crystal & symmetry & case & functional & remark & result \\
\hline
CrW$_3$V$_3$ & P$\bar{1}$ & - & r²SCAN & - & DOS(E$_F$) (with SOC) 0.70 per eV per atom; binding energy per atom relative to free atoms (SOC included) 5.74 eV per atom \\
C$_{24}$H$_{32}$FeN$_8$O$_4$ & P$\bar{1}$ & - & r2SCAN+rVV10 & - & elastic stiffness C44 5.6 GPa; elastic stiffness C55 6.8 GPa; elastic stiffness C66 4.2 GPa; elastic stiffness C14 6.5 GPa; elastic stiffness C15 0.2 GPa; elastic stiffness C16 1.0 GPa \\
SrSn2Se3 & P-3m1 & - & HSE & - & calculated smallest direct gap 0.79 eV; calculated band gap with SOC 0.73 eV; calculated minimum direct band gap with spin-orbit coupling 0.73 eV \\
Mg2SnGeP4 & I-4 & - & r2SCAN+rVV10 & - & E$_f$ -0.4 eV per atom \\
SnLa$_8$Sb$_3$Te$_4$ & R$\bar{3}$m & - & r2SCAN+rVV10 & metallic, and in good metals electrons carry most of the heat & Pugh's ratio B/G 1.81; compressional wave velocity 3.95 km/s; shear sound velocity 2.23 km/s; v$_m$ 2.48 km/s; Debye temperature 227 K; minimum lattice thermal conductivity 0.44 W/m·K \\
MgTe & Fm-3m & - & r2SCAN+rVV10 and r2SCAN & - & conduction-band Fröhlich electron–phonon coupling constant 0.885; conduction-band polaron binding energy 29 meV; effective mass of the electron polaron 0.28 m_e; dimensionless Fröhlich hole–phonon coupling constant 1.76; stabilisation energy of the hole polaron 58 meV; effective longitudinal optical phonon frequency 32 meV \\
Cu$_4$Zr$_3$Ge$_2$ & P$\bar{6}$2m & - & r²SCAN & - & ε$_1$ at 633 nm 7.4; imaginary part of the dielectric function at 633 nm 23 \\
GaScAg$_2$Se$_4$ (110) surface & I$\bar{4}$ & Se-terminated, with AgSc beneath and, on the other side, AgGaSe$_2$-terminated, with Se beneath & r2SCAN+rVV10 & - & mean surface excess energy per unit area 0.49 J m-2; energy of filled surface states above the top of the valence band 0.35 eV; mean tensile surface stress averaged over in-plane directions 0.4 N/m \\